Calculated properties

CsHgP (Cmcm, #63) / r²SCAN+rVV10 / volume of the conventional unit cell 431.5 Å³ / number of formula units Z 4
Li2FeO2 (P-3m1, #164) / MACE-MPA-0 (machine-learned potential) / volume of the conventional unit cell (Z = 1) 46.70 Å³
Li2CuO2 (Imm2, #44) / LDA / volume of the conventional unit cell 97.62 Å³ / number of atoms in the cell 10
InGa2PBi2 (I-4m2) / PBE / volume of the conventional unit cell 376.7 Å³ / number of atoms in the cell 12 / volume per atom 31.39 Å³
Nb2C (P-3m1, #164) / rev-vdW-DF2 / volume of the conventional unit cell 42.06 Å³ / number of atoms in the cell 3
Fe5Co2Sn (I4/mmm) / PBEsol / volume of the conventional unit cell (Z = 2) 192.3 Å³
ordered Mg2Sn0.5Si0.5O4 (F-43m, #216) / MACE-MPA-0 (machine-learned potential) / volume of the conventional unit cell 605.2 Å³ / number of atoms in the cell 56
GeBiSbS4 (I-4m2, #119) / PBEsol / volume of the conventional unit cell 326.4 Å³ / number of atoms in the cell 14 / volume per atom 23.31 Å³
YRhC2 (Amm2, #38) / HSE06 / volume of the conventional unit cell 105.6 Å³ / number of formula units Z 2
Sn5PbO8 (P2/m, #10) / r²SCAN / volume of the conventional unit cell (14 atoms) 235.2 Å³
Al4PN3 (P-43m, #215) / r²SCAN+D3(BJ) / volume of the conventional unit cell (Z = 1) 99.53 Å³
Cs2CdSe2 (Ibam, #72) / HSE06 / volume of the conventional unit cell 786.3 Å³ / number of formula units Z 4
Zr3NbC4 (Cmmm, #65) / r²SCAN+SOC / volume of the conventional unit cell 200.8 Å³ / number of formula units Z 2
TaNb2 (Cmmm, #65) / MS1 / volume of the conventional unit cell 213.0 Å³ / number of atoms in the cell 12
ZnTiO3 (Pnma) / r²SCAN+SOC / volume of the conventional unit cell 198.2 Å³ / number of formula units Z 4
LiClO4 (Pnma, #62) / r²SCAN / volume of the conventional unit cell (Z = 4) 283.0 Å³